DFT results

monoclinic Mg4CuIn [C2/c] was studied in DFT (r2SCAN), where its NN Cu–Cu separation equals 2.63 Å, its NN Mg–Cu separation equals 2.64 Å and its NN Mg–In separation equals 2.96 Å.
F on N's site in amorphous Si3N4 (mean over sites) was studied in hybrid DFT (HSE06) (remark: this method missed its lab check in oxides; a learned potential made the glass; only 1 of 6 sites gave a value), where its ε_vert(+1→+2) − E_VBM equals 0.08 eV, its energy separation from the vertical +1 → +2 level up to the conduction band edge equals 4.36 eV, its ε_vert(0→+1) − E_VBM equals -0.42 eV and its energy separation from the vertical 0 → +1 level up to the conduction band edge equals 4.33 eV.
Within r2SCAN+rVV10, tetragonal Cu2MnGeTe4 [I-42m] is found to have a square root of the per-axis mean-square displacement (MSD) of Cu at 298 K of 0.136 Å, a square root of the per-axis mean-square displacement (MSD) of Mn at 298 K of 0.129 Å, a square root of the per-axis mean-square displacement (MSD) of Ge at 298 K of 0.107 Å and a square root of the per-axis mean-square displacement (MSD) of Te at 298 K of 0.112 Å.
Within BLYP, orthorhombic LaRu2RhB2 [Cmmm] is found to have an electronic DOS in a window of about ±0.2 eV centered on the Fermi energy of 0.532 states/eV per atom.
tetragonal ScMo5 [P4/mmm] was studied in vdW-DF-cx, where its average volume per atom equals 16.1 Å³ per atom.
Within r2SCAN with spin–orbit coupling, rhombohedral Ag3SF [R3] (remark: The undoped crystal's own electrons and holes change the coefficient by 10 μV/K or more up to 10¹⁸ per cm³ at 600 K and up to 10¹⁹ at 900 K, and the second set's often at heavier doping and lower temperature too. Those values, of which some even have their sign reversed, hang on the gap, and on giving electrons and holes the same relaxation time. r2SCAN usually makes a gap too narrow. HSE06 gives these bands a gap of 1.43 eV) is found to have a Seebeck tensor component Saa at 600 K without doping of -368 μV K⁻¹, a Seebeck tensor component Saa at 900 K without doping of -256 μV K⁻¹, an intrinsic Seebeck coefficient along the c axis at 600 K of -248 μV K⁻¹ and an intrinsic Seebeck coefficient along the c axis at 900 K of -164 μV K⁻¹.
Within r2SCAN+rVV10, HgCdTe2 [P-4m2] is found to have a gravimetric heat capacity (T = 300 K) of 0.172 J/g·K.
Within DFT (r2SCAN), monoclinic Na2LiSc3Se6 [C2/m] is found to have a calculated E_gap of 1.60 eV.